{"compound": "Zr₂Zn₃In₃", "space_group": "Pmmm", "method": "r2SCAN meta-GGA", "Fermi-level DOS projected onto Zr 4d orbitals (per eV per Zr atom)": 0.69, "Fermi-level DOS projected onto Zn 3d orbitals (per eV per Zn atom)": 0.008, "Fermi-level DOS projected onto In 5s orbitals (per eV per In atom)": 0.012, "Fermi-level DOS projected onto In 5p orbitals (per eV per In atom)": 0.14}
{"compound": "RaLa2Br8", "space_group": "C2/m", "method": "r2SCAN+rVV10", "cell volume per atom [Å³/atom]": 31.8}
{"compound": "lanthanum copper oxytelluride (LaCuOTe)", "space_group": "P4/nmm", "system": "positive charge carriers (holes)", "method": "HSE06 with spin–orbit coupling", "thermoelectric power (TEP) at 600 K with doping of 1e+18 per cubic centimetre [μV/K]": 537, "thermoelectric power (TEP) at 600 K with doping of 1e+19 per cubic centimetre [μV/K]": 342, "thermoelectric power (TEP) at 600 K with doping of 1e+20 per cubic centimetre [μV/K]": 169, "thermoelectric power (TEP) at 600 K with doping of 1e+21 per cubic centimetre [μV/K]": 66}
{"compound": "K₈ZnTl₁₀", "space_group": "P4/nnc", "method": "r2SCAN shifted to the HSE06 gap", "ordinary-ray index of refraction at a wavelength of 589 nm": 3.84, "refractive index along the c axis at 589 nm": 3.55}
{"compound": "dicalcium aluminate (Ca₂Al₂O₅)", "space_group": "Ima2", "method": "r2SCAN meta-GGA", "phonon free energy at 50 K [meV/atom]": 75, "phonon free energy at 100 K [meV/atom]": 74, "phonon free energy at 200 K [meV/atom]": 68, "phonon free energy at 298 K [meV/atom]": 55, "phonon free energy at 600 K [meV/atom]": -19, "phonon free energy at 1000 K [meV/atom]": -172}
{"compound": "SbAsP₂", "space_group": "Cm", "method": "r2SCAN+rVV10 and r2SCAN", "remark": "signs depend on the cell's orientation", "e31 component of the piezoelectric stress tensor [C/m²]": 0.23, "e32 component of the piezoelectric stress tensor [C/m²]": -0.27, "e33 component of the piezoelectric stress tensor [C/m²]": -0.65, "e35 component of the piezoelectric stress tensor [C/m²]": 0.18}
{"compound": "thortveitite-type indium disilicate", "system": "F substitutional on O (FO), 4i site at (0.39, 0, 0.72), under the growth conditions most favorable for the defect", "method": "r2SCAN with HSE06 band edges", "remark": "further charges may be stable", "defect formation energy at the valence band maximum (q = +1) [eV]": -2.75, "defect formation energy at the valence band maximum (q = -1) [eV]": 7.28}
{"compound": "hafnium disulfide (HfS₂)", "space_group": "Fd3̄m", "method": "r2SCAN meta-GGA", "modulus of the sulfur nuclear quadrupole coupling e²Qq/h [MHz]": 2.43, "S NQR frequency ν_NQR (highest line) [MHz]": 1.21}
{"compound": "barium zincate (BaZnO₂)", "space_group": "P3₁21", "system": "(101̄0)-oriented surface, outermost layer O, subsurface Ba, from the bulk band edges", "method": "r2SCAN meta-GGA", "surface electron affinity χ [eV]": 1.62}
{"compound": "La₃Fe₇B₂", "space_group": "R3̄m", "method": "r2SCAN meta-GGA", "DOS at EF [per eV per atom]": 0.59}
{"compound": "YSc2S3", "space_group": "P-3m1", "method": "HSE06 hybrid DFT", "remark": "doubtful: it includes the strain energy of another functional's geometry", "enthalpy of formation [eV per atom]": -2.08}
{"compound": "Sr₂PdAu", "space_group": "P2₁/m", "method": "r2SCAN meta-GGA", "imaginary part of the interband dielectric function at 3 eV": 8.0, "imaginary part of the interband dielectric function at 5 eV": 3.4}
{"compound": "Ba₂AuGe₃", "space_group": "P6̄m2", "method": "r2SCAN meta-GGA", "resistivity–mean free path product along the worst axis [×10⁻¹⁶ Ω m²]": 63.3}
{"compound": "Eu₂BN₂Cl", "space_group": "R3̄m", "method": "r2SCAN meta-GGA", "volume-normalised absorption cross-section of a small spherical particle in water over 400–700 nm [μm²/μm³]": 10, "volume-normalised absorption cross-section of a small spherical particle in water over 700–1350 nm [μm²/μm³]": 5.3}
{"compound": "C26H30N12O8", "space_group": "P-1", "method": "r2SCAN+rVV10 shifted to the HSE06 gap", "long-wavelength limit of the optical refractive index n∞": 1.72, "high-frequency dielectric constant ε∞": 2.97, "refractive index n (λ = 589 nm)": 1.76, "long-wavelength refractive-index anisotropy": 0.379, "birefringence value (Δn) at λ = 589 nm": 0.416, "Abbe number Vd": 28}
{"compound": "Ba₂CaTe₂", "space_group": "P4/mbm", "method": "r2SCAN+rVV10", "mean Bader effective charge QB of Ba [e]": 1.21, "mean Bader effective charge QB of Ca [e]": 0.59, "mean Bader effective charge QB of Te [e]": -1.51}
{"compound": "SnGe₂F₆", "space_group": "C2/c", "method": "r2SCAN+rVV10", "splitting of the top two valence bands [eV]": 0.32}
{"compound": "SnVSe₂", "space_group": "P6̄m2", "method": "r2SCAN meta-GGA", "plasma energy ħω_p [eV]": 3.87, "rms band velocity at the Fermi level [×10⁵ m/s]": 6.01, "product of electrical resistivity ρ and carrier mean free path λ [×10⁻¹⁶ Ω m²]": 25.1, "smallest intraband plasma frequency [eV]": 1.96, "largest principal plasma frequency [eV]": 4.54, "ρ × λ (best axis) [×10⁻¹⁶ Ω m²]": 20.6}
{"compound": "ScCu₃", "space_group": "Pmmn", "method": "r2SCAN meta-GGA", "charge-current spin polarization Pj (majority spin positive) [%]": 0.00, "minimum directional plasma frequency [eV]": 3.83, "max. eigenvalue of the ωp tensor [eV]": 5.40, "ρλ [10⁻¹⁶ Ω m²]": 12.2, "best-axis ρλ product [10⁻¹⁶ Ω m²]": 9.6, "highest ρλ among the transport axes [10⁻¹⁶ Ω m²]": 19.2}
{"compound": "CsSrAsSe₄", "space_group": "P2₁/m", "method": "r2SCAN+rVV10 shifted to the HSE06 gap", "computed blueshift of the absorption onset from the bandgap [eV]": 0.21, "E_onset (direct absorption, α = 10/μm) [eV]": 2.90, "direct absorption coefficient at 589 nm [per μm]": 0.19, "ideal solar conversion efficiency of a 0.5 micron thick PV cell without phonon-assisted absorption [%]": 16.8}
{"compound": "C₁₉H₁₄N₂O₄", "space_group": "P1̄", "method": "r2SCAN+rVV10", "ΔE_hull [meV/atom]": 228, "E_coh per atom [eV per atom]": 5.31, "mass density [g cm⁻³]": 1.60}
{"compound": "SrMnO₂I", "space_group": "Cmcm", "method": "r2SCAN+U", "n-type DOS effective mass [m₀]": 9.4, "NC (300 K) [per cm³]": 7.2e+20, "energy offset of the next same-spin conduction band [eV]": 0.00, "mh [m₀]": 0.98, "valence-band density-of-states effective mass [m₀]": 6.3, "Nv at 300 K [per cm³]": 4e+20}
{"compound": "RbMgCdF₆", "space_group": "C2/m", "method": "r2SCAN meta-GGA", "ΔE_hull [meV/atom]": 82, "E_coh per atom [eV per atom]": 3.70, "mass density [g cm⁻³]": 4.11}
{"compound": "Y₂PdPtAl₄", "space_group": "Amm2", "method": "r2SCAN meta-GGA", "density of states at the Fermi level with spin-orbit coupling [per eV per atom]": 0.35}